{"formula": "tetragonal Ga₂TeY₄", "sg": "I4̄2d, no. 122", "xc": "r2SCAN meta-GGA", "product of resistivity and electron mean free path along the least favourable axis [×10⁻¹⁶ Ω m²]": 205}
{"formula": "I41/amd In2S3(001) on F-43m GaAs(100)", "xc": "r²SCAN+rVV10", "ideal work of separation (W_sep) [J/m²]": 1.31, "shortest interfacial contact distance [Å]": 2.29, "interfacial dipole shift [eV]": 1.13}
{"formula": "orthorhombic AlGa₃Ge₂Rb₄Si₂", "sg": "Imm2, no. 44", "case": "+2.4% strain along the [001] axis, no transverse cell relaxation", "xc": "HSE06 hybrid DFT", "calculated minimum direct band gap [eV]": 0.650}
{"formula": "monoclinic K₂Li₂O₄Th", "sg": "C2/m, no. 12", "xc": "r²SCAN+SOC", "spin splitting ΔE_VB [meV]": 0.00, "valence-band spin-splitting strength α_v [eV Å]": 0.00, "CB spin splitting [meV]": 0.00, "SOC-induced spin-splitting parameter α (conduction band) [eV Å]": 0.00}
{"formula": "TaNiP", "sg": "P21/m", "xc": "r2SCAN meta-GGA", "product of resistivity and electron mean free path along the least favourable axis [×10⁻¹⁶ Ω m²]": 27.1}
{"formula": "orthorhombic BaBi₂CaI₂O₄", "sg": "Amm2, no. 38", "case": "+1% (001) biaxial strain", "xc": "r2SCAN meta-GGA", "length of lattice vector a [Å]": 5.830, "lattice constant b [Å]": 5.945, "cell length c [Å]": 13.78, "density ρ [g/cm3]": 6.348, "⟨d_NN⟩ [Å]": 2.553, "shortest Bi–neighbor distance in the first coordination shell [Å]": 2.213}
{"formula": "cubic strontium manganite (100)/orthorhombic Gd₃NbO₇ (010) heterostructure", "xc": "r²SCAN+rVV10 with HSE06 band edges", "remark": "4f levels left out", "valence-band offset (SrMnO₃ minus Gd₃NbO₇) [eV]": -0.462, "conduction-band offset (SrMnO₃ minus Gd₃NbO₇) [eV]": -2.77}
{"formula": "orthorhombic AuInS₃Sn", "sg": "Cmcm, no. 63", "xc": "r²SCAN+SOC", "remark": "The undoped crystal's own electrons and holes change the coefficient by 10 μV/K or more up to 10¹⁸ per cm³ at 900 K, and the second set's often at heavier doping and lower temperature too. Those values hang on the gap, and on giving electrons and holes the same relaxation time. r2SCAN usually makes a gap too narrow. HSE06 gives these bands a gap of 1.26 eV", "σ_a/τ (undoped, 600 K) [×10¹⁸ per Ω m s]": 0.0011, "σ_a/τ (undoped, 900 K) [×10¹⁸ per Ω m s]": 0.038, "σ_bb/τ at zero doping and T = 600 K [×10¹⁸ per Ω m s]": 0.0018, "σ_bb/τ at zero doping and T = 900 K [×10¹⁸ per Ω m s]": 0.057, "intrinsic c-axis conductivity per unit relaxation time (σ_c/τ) at T = 600 K [×10¹⁸ per Ω m s]": 0.0011, "intrinsic c-axis conductivity per unit relaxation time (σ_c/τ) at T = 900 K [×10¹⁸ per Ω m s]": 0.035}
{"formula": "La5Rh2Ga5", "sg": "C2/m", "xc": "r2SCAN meta-GGA", "volume [Å³ per atom]": 24.8}
{"formula": "rhombohedral GaO₆Pb₂Ta", "sg": "R3, no. 146", "case": "(011̄2) face", "xc": "r2SCAN meta-GGA", "specific surface energy [J/m²]": 0.95}
{"formula": "rhombohedral MgO₈Pd₄", "sg": "R3̄m, no. 166", "case": "[112̄0], [11̄00] shear strain component = +2.4%", "xc": "HSE06 hybrid DFT", "ΔE vs. the undeformed cell [meV atom⁻¹]": -80.89, "shear stress [GPa]": -3.801}
{"formula": "monoclinic CoTaTe₂", "sg": "P2₁/c, no. 14", "xc": "r²SCAN+rVV10", "modulus of rigidity [GPa]": 19.3, "Young's modulus E [GPa]": 49.9, "Poisson ratio": 0.29, "density ρ [g/cm3]": 9.00, "bulk modulus of elasticity [GPa]": 33.3, "universal anisotropy index A^U": 22}
{"formula": "La2Cu2Ga3", "sg": "C2/m", "xc": "r2SCAN meta-GGA", "unsigned quadrupole coupling constant (QCC) of Cu [MHz]": 8.02, "highest ν_NQR(Cu) [MHz]": 4.07}
{"formula": "RbMgPO4", "sg": "Pna21", "xc": "r2SCAN meta-GGA", "P–O nearest-neighbor distance [Å]": 1.53, "Mg–O nearest-neighbor distance [Å]": 1.91, "Rb–O nearest-neighbor distance [Å]": 2.87}
{"formula": "hexagonal ScY₅", "sg": "P6̄2m, no. 189", "xc": "r2SCAN meta-GGA", "DOS(E_F) [per eV per atom]": 0.76}
{"formula": "tetragonal GeHf₃O₈", "sg": "I4̄2m, no. 121", "case": "small electron polaron", "xc": "r2SCAN meta-GGA", "self-trapping energy E_ST [eV]": 0.90, "level depth from the CBM (E_CBM − E) [eV]": 2.57, "lattice distortion energy [eV]": 1.67, "hopping activation energy E_a [eV]": 0.70}
{"formula": "hexagonal Ca₃S₇Sn₂", "sg": "P6₃, no. 173", "xc": "r²SCAN+rVV10", "number of 5s electrons per tin atom in filled states": 1.1, "occupied Sn 5s band center relative to the valence band maximum [eV]": -7.73, "number of 5p electrons per tin atom in filled states": 2.0, "number of 3p electrons per sulfur atom in filled states": 5.0, "occupied S 3p band center relative to the valence band maximum [eV]": -1.53}
{"formula": "monoclinic InPd₃Pt₂", "sg": "P2₁/m, no. 11", "xc": "r2SCAN meta-GGA", "DOS at the Fermi level (SOC included) [per eV per atom]": 0.81}
{"formula": "Ta6Fe7", "sg": "R-3m", "xc": "r²SCAN+DMFT at 600 K with a fixed double counting, paramagnetic", "DMFT bandgap E_g in the PM phase [eV]": 0.0, "maximum DMFT instantaneous local moment √⟨m_z²⟩ [Bohr magnetons]": 1.91, "DMFT persistent local moment [Bohr magnetons]": 0.72}
{"formula": "tetragonal Ca₂Fr₃I₇", "sg": "I4/mmm, no. 139", "xc": "r²SCAN+rVV10", "mean Bader charge on francium atoms [e]": 0.85, "mean Bader charge on calcium atoms [e]": 1.51, "mean Bader charge on iodine atoms [e]": -0.80}
{"formula": "tetragonal BeN₂OPb₃", "sg": "P4/mmm, no. 123", "xc": "MACE-MPA-0 (machine-learned potential)", "minimum optical phonon frequency ω_min at the Γ point (imaginary modes negative) [cm⁻¹]": -205.2}
{"formula": "orthorhombic Cl₂NbS₄Tl₅", "sg": "Amm2, no. 38", "xc": "r²SCAN+rVV10", "volume [Å³ per atom]": 30.5}
{"formula": "SrNb2O6", "sg": "P21/c", "case": "neutral Sr vacancy, Sr-rich", "xc": "r2SCAN meta-GGA", "net moment change [Bohr magnetons]": 0.0}
{"formula": "orthorhombic MnO₄Sb", "sg": "Cmmm, no. 65", "xc": "r²SCAN+U+rVV10", "calculated minimum direct band gap [eV]": 1.92, "calculated band gap with SOC [eV]": 1.83}